Simulation summary

DFT-r2SCAN gives hexagonal SrAl12O19 (P6_3mc) a maximum longitudinal piezoelectric stress coefficient of 1.07 C m⁻², a longitudinal piezoelectric d constant maximised over direction of 3.9 pC/N, a maximum shear piezoelectric response d_shear of 3.6 pC/N, an absolute value of the hydrostatic piezoelectric charge coefficient of 2.5 pC/N, a longitudinal g_max of 34.5 mV m/N and a maximum thickness-mode electromechanical coupling coefficient k_t² of 3.3 %. DFT-r2SCAN gives monoclinic Ag2TeS3 (Cc) a maximum longitudinal piezoelectric stress coefficient of 0.74 C m⁻², a longitudinal piezoelectric d constant maximised over direction of 40.0 pC/N, a maximum shear piezoelectric response d_shear of 55.8 pC/N, an absolute value of the hydrostatic piezoelectric charge coefficient of 24.5 pC/N, a longitudinal g_max of 339 mV m/N and a maximum thickness-mode electromechanical coupling coefficient k_t² of 15.8 %. DFT-r2SCAN predicts that cubic Sr4Sb6O19 (I23) has a maximum longitudinal piezoelectric stress coefficient of 0.35 C m⁻², a longitudinal piezoelectric d constant maximised over direction of 5.1 pC/N, a maximum shear piezoelectric response d_shear of 8.8 pC/N, an absolute value of the hydrostatic piezoelectric charge coefficient of 0.0 pC/N, a longitudinal g_max of 52.5 mV m/N and a maximum thickness-mode electromechanical coupling coefficient k_t² of 0.9 %. r2SCAN+rVV10 and r2SCAN predicts that InSe3 (P1) has a maximum longitudinal piezoelectric stress coefficient of 0.63 C m⁻², a longitudinal piezoelectric d constant maximised over direction of 36.5 pC/N, a maximum shear piezoelectric response d_shear of 71.8 pC/N, an absolute value of the hydrostatic piezoelectric charge coefficient of 15.8 pC/N, a longitudinal g_max of 275 mV m/N and a maximum thickness-mode electromechanical coupling coefficient k_t² of 11.6 %. DFT-r2SCAN gives BaNb2O6 (C2221) a maximum longitudinal piezoelectric stress coefficient of 0.15 C m⁻², a longitudinal piezoelectric d constant maximised over direction of 1.5 pC/N, a maximum shear piezoelectric response d_shear of 4.4 pC/N, an absolute value of the hydrostatic piezoelectric charge coefficient of 0.0 pC/N, a longitudinal g_max of 3.8 mV m/N and a maximum thickness-mode electromechanical coupling coefficient k_t² of 0.0 %. PBEsol+U gives tetragonal ScSnMoO6 (P4_2nm) a maximum longitudinal piezoelectric stress coefficient of 0.70 C m⁻², a longitudinal piezoelectric d constant maximised over direction of 2.1 pC/N, a maximum shear piezoelectric response d_shear of 2.3 pC/N, an absolute value of the hydrostatic piezoelectric charge coefficient of 1.5 pC/N, a longitudinal g_max of 10.6 mV m/N and a maximum thickness-mode electromechanical coupling coefficient k_t² of 0.7 %. r2SCAN+rVV10 and r2SCAN gives InAlS3 (Cmc21) a maximum longitudinal piezoelectric stress coefficient of 0.34 C m⁻², an absolute value of the hydrostatic piezoelectric charge coefficient of 0.9 pC/N, a maximum thickness-mode electromechanical coupling coefficient k_t² of 0.9 %, a thin-film piezo coefficient e31f (max.) of 0.21 C m⁻² and a maximum piezoelectric energy-harvesting figure of merit (FOM) of 0.47 GPa. r2SCAN+rVV10 and r2SCAN gives monoclinic Ag2InGaTe2Se2 (C2) a maximum longitudinal piezoelectric stress coefficient of 0.20 C m⁻², a longitudinal piezoelectric d constant maximised over direction of 5.2 pC/N, a maximum shear piezoelectric response d_shear of 12.5 pC/N, an absolute value of the hydrostatic piezoelectric charge coefficient of 0.3 pC/N, a longitudinal g_max of 49.1 mV m/N and a maximum thickness-mode electromechanical coupling coefficient k_t² of 0.5 %.